First-principles data

Ti3Sn in Pm-3m / r²SCAN / unit cell volume (4 atoms) 71.71 Å³
Ca3Ta2O8 in R-3m / WC / volume of the conventional unit cell (hexagonal axes, 39 atoms) 555.0 Å³
RbTaSe2 in P-6m2 / WC / unit cell volume (4 atoms) 92.41 Å³ / volume per atom 23.10 Å³
Ga2AlP2As in P3m1 / PET-MAD-S 1.6 (machine-learned potential) / volume of the conventional unit cell (Z = 1) 127.0 Å³
LaAu2Hg2 in I4/mmm / MS2 / cell volume V (Z = 2) 232.2 Å³
Ag2SiTeS2 in Cmc21 / HSE06+D3 / volume of the conventional unit cell (24 atoms) 559.4 Å³
V2WNi in P4/mmm / HSE12 (remark: doubtful: the cells may be in different spin or electronic states, so their differences needn't come from the stated change) / volume of the conventional unit cell 52.52 Å³ / number of formula units Z 1
Pt3B in Cm / r²SCAN / unit cell volume (Z = 4) 217.4 Å³ / volume per atom 13.59 Å³
W2MoPt in P4/mmm / SOGGA / unit cell volume 60.83 Å³ / number of formula units Z 1 / volume per atom 15.21 Å³
Ag in R-3m / PET-OMat-S (machine-learned potential) / volume of the unit cell (hexagonal axes) 160.4 Å³ / number of atoms in the cell 9
NaCuNi3O8 in P21/m / r2SCAN+U / unit cell volume (26 atoms) 326.0 Å³
KBiO2 in P63/mmc / GGA-PBE / unit cell volume 172.2 Å³ / number of atoms in the cell 8 / volume per atom 21.52 Å³
Na3CrH6 in R-3 / B3PW91 / conventional cell volume (hexagonal axes, Z = 3) 344.2 Å³ / volume per atom 11.47 Å³
HfZrTa2NbC5 in Imm2 / PET-OMAD-S (machine-learned potential) / unit cell volume 229.9 Å³ / number of atoms in the cell 20
Ag2SiO3 in P21/c / r²SCAN / unit-cell volume 320.6 Å³ / number of formula units Z 4 / volume per atom 13.36 Å³
Ba2Pd4PNSb2 in P4mm / GGA-PBEsol / unit cell volume (Z = 1) 216.1 Å³ / volume per atom 21.61 Å³
Pb2AlTaO6 in P4/mmm / GGA-PBE / cell volume V 125.5 Å³ / number of atoms in the cell 10 / volume per atom 12.55 Å³
LiZnSBr in P3m1 / LDA / unit cell volume 83.23 Å³ / number of atoms in the cell 4
MgPb3S3Se in R3m / GGA-PBEsol / cell volume (hexagonal axes, Z = 3) 582.2 Å³ / volume per atom 24.26 Å³
HfPt5Sb in P4/mmm / r²SCAN / unit cell volume (Z = 1) 123.3 Å³ / volume per atom 17.61 Å³
HfGeSiO6 in P2 / r²SCAN / cell volume V 161.2 Å³ / number of formula units Z 1
La5Mg3 in Cmmm / r²SCAN / cell volume V 532.2 Å³ / number of formula units Z 2 / volume per atom 33.26 Å³
ScTiZn2 in P4/mmm / r²SCAN / volume of the unit cell (Z = 1) 67.56 Å³ / volume per atom 16.89 Å³
CuBiOTe in P4/nmm / GGA-PBE / unit cell volume (Z = 2) 160.5 Å³